With r²SCAN+rVV10, we obtain for ZrSnSe4 (Imm2) (for T = 600 K) a cubic anharmonic force as a percentage of the harmonic force at classical thermal displacements of 26, a 4ph percentage of the scattering rate of heat-carrying modes of 18 and a tunnelling contribution as a percentage of thermal conductivity of 9. Calculations on Mo2GaC MAX phase (for T = 600 K) with r²SCAN yield a cubic anharmonic force as a percentage of the harmonic force at classical thermal displacements of 24, a 4ph percentage of the scattering rate of heat-carrying modes of 13 and a tunnelling contribution as a percentage of thermal conductivity of 5. With r²SCAN, we obtain for NaBaP3O9 (P2_12_12_1) (for T = 300 K) a cubic anharmonic force as a percentage of the harmonic force at classical thermal displacements of 14. Calculations on pyrochlore indium pyrosilicate (for T = 600 K) with r²SCAN yield a cubic anharmonic force as a percentage of the harmonic force at classical thermal displacements of 14, a 4ph percentage of the scattering rate of heat-carrying modes of 23 and a tunnelling contribution as a percentage of thermal conductivity of 51. Calculations on ordered Sr0.5Ca0.5O (R-3m) (for T = 600 K) with r²SCAN yield a cubic anharmonic force as a percentage of the harmonic force at classical thermal displacements of 21, a 4ph percentage of the scattering rate of heat-carrying modes of 13 and a tunnelling contribution as a percentage of thermal conductivity of 7. Calculations on CaAg2P4O12 (P4/nbm) (for T = 300 K) with r²SCAN yield a cubic anharmonic force as a percentage of the harmonic force at classical thermal displacements of 13, a 4ph percentage of the scattering rate of heat-carrying modes of 12 and a tunnelling contribution as a percentage of thermal conductivity of 23. With r²SCAN, we obtain for SrCu2(TeO3)2Cl2 (P2_1) (for T = 300 K) a cubic anharmonic force as a percentage of the harmonic force at classical thermal displacements of 18, a 4ph percentage of the scattering rate of heat-carrying modes of 9 and a tunnelling contribution as a percentage of thermal conductivity of 18. Calculations on Ba4Mn3O7(BO3) (Amm2) (for T = 300 K) with r²SCAN+U yield a cubic anharmonic force as a percentage of the harmonic force at classical thermal displacements of 15, a 4ph percentage of the scattering rate of heat-carrying modes of 22 and a tunnelling contribution as a percentage of thermal conductivity of 30. Calculations on AgWSbO6 (P-31c) (for T = 600 K) with r²SCAN yield a cubic anharmonic force as a percentage of the harmonic force at classical thermal displacements of 21, a 4ph percentage of the scattering rate of heat-carrying modes of 26 and a tunnelling contribution as a percentage of thermal conductivity of 34. With r²SCAN+rVV10, we obtain for InOBr (Pmmn) (at 300 K) a cubic anharmonic force as a percentage of the harmonic force at classical thermal displacements of 17, a 4ph percentage of the scattering rate of heat-carrying modes of 22 and a tunnelling contribution as a percentage of thermal conductivity of 2. Calculations on CaRu2O6 (P-31m) (at 600 K) with r²SCAN yield a cubic anharmonic force as a percentage of the harmonic force at classical thermal displacements of 23, a 4ph percentage of the scattering rate of heat-carrying modes of 11 and a tunnelling contribution as a percentage of thermal conductivity of 9. Calculations on betaII-lithium zinc orthosilicate (for T = 600 K) with r²SCAN yield a cubic anharmonic force as a percentage of the harmonic force at classical thermal displacements of 23, a 4ph percentage of the scattering rate of heat-carrying modes of 8 and a tunnelling contribution as a percentage of thermal conductivity of 8. With r²SCAN, we obtain for cupric tungstate (P-1) (for T = 300 K) a cubic anharmonic force as a percentage of the harmonic force at classical thermal displacements of 15, a 4ph percentage of the scattering rate of heat-carrying modes of 10 and a tunnelling contribution as a percentage of thermal conductivity of 4. With r²SCAN+rVV10, we obtain for KNdGeS4 (P2_1) (for T = 300 K) a cubic anharmonic force as a percentage of the harmonic force at classical thermal displacements of 19, a 4ph percentage of the scattering rate of heat-carrying modes of 11 and a tunnelling contribution as a percentage of thermal conductivity of 13. Calculations on AlB2-type scandium diboride (for T = 600 K) with r²SCAN yield a cubic anharmonic force as a percentage of the harmonic force at classical thermal displacements of 18, a 4ph percentage of the scattering rate of heat-carrying modes of 5 and a tunnelling contribution as a percentage of thermal conductivity of 1. With r²SCAN+rVV10, we obtain for InSbSe (Pm) (for T = 600 K) a cubic anharmonic force as a percentage of the harmonic force at classical thermal displacements of 27, a 4ph percentage of the scattering rate of heat-carrying modes of 23 and a tunnelling contribution as a percentage of thermal conductivity of 3. Calculations on tristrontium dinitride (R-3) (for T = 300 K) with r²SCAN yield a cubic anharmonic force as a percentage of the harmonic force at classical thermal displacements of 18, a 4ph percentage of the scattering rate of heat-carrying modes of 5 and a tunnelling contribution as a percentage of thermal conductivity of 8. Calculations on HfAl4C4 (P-3m1) (for T = 600 K) with r²SCAN yield a cubic anharmonic force as a percentage of the harmonic force at classical thermal displacements of 18, a 4ph percentage of the scattering rate of heat-carrying modes of 8 and a tunnelling contribution as a percentage of thermal conductivity of 7. With r²SCAN, we obtain for langasite-type Ba3Ga2Ge4O14 (for T = 300 K) a cubic anharmonic force as a percentage of the harmonic force at classical thermal displacements of 16, a 4ph percentage of the scattering rate of heat-carrying modes of 5 and a tunnelling contribution as a percentage of thermal conductivity of 9. With r²SCAN, we obtain for In2IrO6 (Pnnm) (for T = 300 K) a cubic anharmonic force as a percentage of the harmonic force at classical thermal displacements of 15, a 4ph percentage of the scattering rate of heat-carrying modes of 6 and a tunnelling contribution as a percentage of thermal conductivity of 4. With r²SCAN, we obtain for RuAsP (Pmn2_1) (for T = 600 K) a cubic anharmonic force as a percentage of the harmonic force at classical thermal displacements of 16, a 4ph percentage of the scattering rate of heat-carrying modes of 5 and a tunnelling contribution as a percentage of thermal conductivity of 1. With r²SCAN, we obtain for La3Sc5O12 (Ia-3d) (for T = 600 K) a cubic anharmonic force as a percentage of the harmonic force at classical thermal displacements of 21, a 4ph percentage of the scattering rate of heat-carrying modes of 8 and a tunnelling contribution as a percentage of thermal conductivity of 42. With r²SCAN, we obtain for calcium pyrotantalate (C2/m) (for T = 300 K) a cubic anharmonic force as a percentage of the harmonic force at classical thermal displacements of 15, a 4ph percentage of the scattering rate of heat-carrying modes of 11 and a tunnelling contribution as a percentage of thermal conductivity of 6. With r²SCAN+U, we obtain for CaNi3(CO3)4 (R32) (for T = 300 K) a cubic anharmonic force as a percentage of the harmonic force at classical thermal displacements of 13. With r²SCAN+rVV10, we obtain for IrTe6Br3 (R-3c) (for T = 300 K) a cubic anharmonic force as a percentage of the harmonic force at classical thermal displacements of 16, a 4ph percentage of the scattering rate of heat-carrying modes of 14 and a tunnelling contribution as a percentage of thermal conductivity of 11. With r²SCAN, we obtain for LuY7O12 (I2_12_12_1) (for T = 300 K) a cubic anharmonic force as a percentage of the harmonic force at classical thermal displacements of 14, a 4ph percentage of the scattering rate of heat-carrying modes of 2 and a tunnelling contribution as a percentage of thermal conductivity of 6. Calculations on Pr2TiO5 (Pnma) (at 300 K) with r²SCAN yield a cubic anharmonic force as a percentage of the harmonic force at classical thermal displacements of 14, a 4ph percentage of the scattering rate of heat-carrying modes of 6 and a tunnelling contribution as a percentage of thermal conductivity of 11. Calculations on cubic perovskite potassium zinc trifluoride (for T = 300 K) with r²SCAN yield a cubic anharmonic force as a percentage of the harmonic force at classical thermal displacements of 23, a 4ph percentage of the scattering rate of heat-carrying modes of 25 and a tunnelling contribution as a percentage of thermal conductivity of 13. With r²SCAN, we obtain for Sr6BiAl(BO3)6 (R-3) (for T = 300 K) a cubic anharmonic force as a percentage of the harmonic force at classical thermal displacements of 13, a 4ph percentage of the scattering rate of heat-carrying modes of 9 and a tunnelling contribution as a percentage of thermal conductivity of 25. With r²SCAN+rVV10, we obtain for GeTeSe (C2/m) (for T = 600 K) a cubic anharmonic force as a percentage of the harmonic force at classical thermal displacements of 28, a 4ph percentage of the scattering rate of heat-carrying modes of 20 and a tunnelling contribution as a percentage of thermal conductivity of 11. With r²SCAN, we obtain for GdOF (R-3m) (at 600 K) a cubic anharmonic force as a percentage of the harmonic force at classical thermal displacements of 21, a 4ph percentage of the scattering rate of heat-carrying modes of 9 and a tunnelling contribution as a percentage of thermal conductivity of 12. With r²SCAN+rVV10, we obtain for Sc2CF2 (R-3m) (for T = 300 K) a cubic anharmonic force as a percentage of the harmonic force at classical thermal displacements of 15, a 4ph percentage of the scattering rate of heat-carrying modes of 7 and a tunnelling contribution as a percentage of thermal conductivity of 1.